Crystal	Symmetry	System	Functional	Remark	Result
cubic CaAu2Sn	#225	-	r²SCAN	-	bulk modulus 73 GPa
rhombohedral BiSiSe3	#148	-	r2SCAN+rVV10	-	field gradient Vzz (Se) 17.3 ×10²¹ V/m²; field gradient's asymmetry (Se) 0.37
monoclinic AlB2N3	#8	-1% uniaxial strain along [100]	rev-vdW-DF2	-	lowest optical phonon at the zone centre (negative if imaginary) 151.3 cm⁻¹; mean lattice thermal conductivity at 300 K 174.6 W/(m K); mean lattice thermal conductivity at 300 K with a single isotope of each element 182.5 W/(m K)
hexagonal Zr3Rh2IrGa3	#189	-	r²SCAN	-	plasma frequency 3.35 eV; rms Fermi velocity 3.73 ×10⁵ m/s; resistivity times mean free path 18.0 ×10⁻¹⁶ Ω m²; lowest plasma frequency 2.60 eV; highest plasma frequency 4.49 eV; resistivity times mean free path along best axis 11.3 ×10⁻¹⁶ Ω m²
Cu2MgGeSe4	I-42m	-	r2SCAN+SOC	The undoped crystal's own electrons and holes change the coefficient by 10 μV/K or more up to 10¹⁸ per cm³ at 600 K and up to 10¹⁹ at 900 K, and the second set's often at heavier doping and lower temperature too. Those values, of which some even have their sign reversed, hang on the gap, and on giving electrons and holes the same relaxation time. r2SCAN usually makes a gap too narrow. HSE06 gives these bands a gap of 1.15 eV	undoped conductivity over relaxation time (300 K) 0.00033 ×10¹⁸ per Ω m s; undoped conductivity over relaxation time (600 K) 0.063 ×10¹⁸ per Ω m s; undoped conductivity over relaxation time (900 K) 0.44 ×10¹⁸ per Ω m s
monoclinic Ca3Ni4Si2	#12	-	r²SCAN	-	plasma frequency 4.09 eV; rms Fermi velocity 4.96 ×10⁵ m/s; resistivity times mean free path 16.3 ×10⁻¹⁶ Ω m²; lowest plasma frequency 1.50 eV; highest plasma frequency 6.22 eV; resistivity times mean free path along best axis 8.10 ×10⁻¹⁶ Ω m²
Mg5Si2O8F2	P21/c	-	r²SCAN	-	highest phonon frequency 1065 cm-1; highest longitudinal phonon frequency at gamma 1065 cm-1; mean phonon frequency 444 cm-1; Debye temperature of the mean phonon frequency 851 K; widest phonon gap 185 cm-1; zero point energy 82.5 meV/atom
monoclinic Pr3CCl5	#15	-	r2SCAN+rVV10	4f levels left out	gap slope with pressure -20.8 meV/GPa; theoretical gap slope with log volume 0.81 eV; theoretical least direct gap slope with log volume 0.46 eV; hydrostatic bulk modulus 38.9 GPa
orthorhombic Ge2HfSiO8	#47	on the lattice of Ge2TiSiO8	r²SCAN	-	electron effective mass 0.57 electron masses
a-Si0.87Ba0.13O0.66N0.807	-	-	r2SCAN+rVV10	a learned potential made the glass; this method failed its lab check; its conductivities tend to be low	Allen-Feldman thermal conductivity (100 K) 0.359 W/(m K); Allen-Feldman thermal conductivity (150 K) 0.555 W/(m K); Allen-Feldman thermal conductivity (200 K) 0.702 W/(m K); Allen-Feldman thermal conductivity (250 K) 0.812 W/(m K); Allen-Feldman thermal conductivity (400 K) 1.01 W/(m K); Allen-Feldman thermal conductivity (500 K) 1.08 W/(m K)
rhombohedral CsTl2Mn3Cl9	#166	-	r2SCAN+U+rVV10	-	electrons per atom (filled shells, Cs 5p) 6.0; band centre from the valence band top (filled shells, Cs 5p) -6.67 eV; electrons per atom (filled shells, Tl 6s) 2.0; band centre from the valence band top (filled shells, Tl 6s) -3.66 eV; electrons per atom (filled shells, Tl 6p) 0.6; electrons per atom (filled shells, Mn 3d) 5.2
tetragonal zinc(II) fluoride	-	-	AFQMC on cohesion (against r2SCAN)	-	correction by AFQMC to the cohesive energy -0.02 eV per atom